Calculated properties

We ran r²SCAN+rVV10 on CoGeS4 (P1) and found that its cell volume V is 563.7 Å³ and its number of atoms in the cell is 30.